compound, space group, theory, result
Sr3GaGe3, Imm2, r²SCAN+rVV10, unit-cell volume (Z = 2) 375.8 Å³
Au3InSb2, I4/mmm, TM, volume of the conventional unit cell (Z = 2) 268.3 Å³; volume per atom 22.36 Å³
Ru2RhAl3, P4/mmm, HSE06 hybrid DFT, unit cell volume 78.67 Å³; number of atoms in the cell 6; volume per atom 13.11 Å³
Ba2La2CuAgO8, Amm2, SevenNet-l3i5 (machine-learned potential), conventional cell volume (Z = 2) 430.0 Å³